First-principles data

With r2SCAN+rVV10, we obtain for K2HgSe (Fm-3m, no. 225) a mean Bader charge on potassium atoms of 0.77 e, a mean Bader charge on mercury atoms of -0.20 e and a mean Bader charge on selenium atoms of -1.35 e. With r2SCAN meta-GGA, we obtain for TmPdGa2 (Cmcm, no. 63) a mean Bader charge on thulium atoms of 1.61 e, a mean Bader charge on palladium atoms of -1.18 e and a mean Bader charge on gallium atoms of -0.22 e. Calculations on Y4In3Ga (P4/mmm, no. 123) with r2SCAN meta-GGA yield a mean Bader charge on yttrium atoms of 1.41 e, a mean Bader charge on indium atoms of -1.37 e and a mean Bader charge on gallium atoms of -1.51 e. Calculations on La3Ni2Rh2As4 (P-3m1, no. 164) with r2SCAN meta-GGA yield a mean Bader charge on lanthanum atoms of 1.55 e, a mean Bader charge on nickel atoms of -0.40 e, a mean Bader charge on rhodium atoms of -0.31 e and a mean Bader charge on arsenic atoms of -0.81 e. Calculations on Ca3Ni8Pd (R-3m) with r2SCAN meta-GGA yield a mean Bader charge on calcium atoms of 1.31 e, a mean Bader charge on nickel atoms of -0.37 e and a mean Bader charge on palladium atoms of -0.98 e. With r2SCAN+rVV10, we obtain for FeC3O3Se (P-1, no. 2) a mean Bader charge on iron atoms of 0.73 e, a mean Bader charge on carbon atoms of 0.99 e, a mean Bader charge on oxygen atoms of -1.19 e and a mean Bader charge on selenium atoms of -0.14 e. Calculations on MoO2Cl2·H2O (Pmn21) with r2SCAN+rVV10 yield a mean Bader charge on molybdenum atoms of 2.64 e, a mean Bader charge on oxygen atoms of -0.97 e, a mean Bader charge on hydrogen atoms of 0.63 e and a mean Bader charge on chlorine atoms of -0.50 e. With r2SCAN meta-GGA, we obtain for La5Zr3N8 (R-3m) a mean Bader charge on lanthanum atoms of 1.61 e, a mean Bader charge on zirconium atoms of 2.20 e and a mean Bader charge on nitrogen atoms of -1.83 e. With r2SCAN meta-GGA, we obtain for FrLiSO3·2H2O (Cm) a mean Bader charge on francium atoms of 0.91 e, a mean Bader charge on lithium atoms of 0.90 e, a mean Bader charge on hydrogen atoms of 0.63 e, a mean Bader charge on sulfur atoms of 2.59 e and a mean Bader charge on oxygen atoms of -1.38 e. With r2SCAN meta-GGA, we obtain for Zr5Sb3As (P63/mcm) a mean Bader charge on zirconium atoms of 1.22 e, a mean Bader charge on antimony atoms of -1.56 e and a mean Bader charge on arsenic atoms of -1.40 e. Calculations on K3Ag3Bi2 (R-3m, no. 166) with r2SCAN+rVV10 yield a mean Bader charge on potassium atoms of 0.75 e, a mean Bader charge on silver atoms of -0.23 e and a mean Bader charge on bismuth atoms of -0.78 e. Calculations on half-Heusler HfRuSb with r2SCAN meta-GGA yield a mean Bader charge on hafnium atoms of 1.63 e, a mean Bader charge on ruthenium atoms of -1.32 e and a mean Bader charge on antimony atoms of -0.30 e. Calculations on ScZrAg4 (P4/mmm, no. 123) with r2SCAN meta-GGA yield a mean Bader charge on scandium atoms of 1.58 e, a mean Bader charge on zirconium atoms of 1.50 e and a mean Bader charge on silver atoms of -0.77 e. With r2SCAN meta-GGA, we obtain for Rh5Ga2Si (Pbam) a mean Bader charge on rhodium atoms of -0.49 e, a mean Bader charge on gallium atoms of 0.71 e and a mean Bader charge on silicon atoms of 1.06 e. With r2SCAN meta-GGA, we obtain for Ta2Fe5AlB2 (P4/mbm, no. 127) a mean Bader charge on tantalum atoms of 1.35 e, a mean Bader charge on iron atoms of -0.63 e, a mean Bader charge on aluminum atoms of 1.89 e and a mean Bader charge on boron atoms of -0.74 e. With r2SCAN meta-GGA, we obtain for LaPdZnSi2 (I-4m2, no. 119) a mean Bader charge on lanthanum atoms of 1.51 e, a mean Bader charge on palladium atoms of -0.83 e, a mean Bader charge on zinc atoms of 0.14 e and a mean Bader charge on silicon atoms of -0.41 e.